Pd$_{2}$Te$_{3}$ (No. 166); rev-vdW-DF2; magnetic moment per formula unit: 0.00 μB
Ti$_{2}$In (No. 164); r2SCAN meta-GGA; magnetic moment: 0.82 μB/formula unit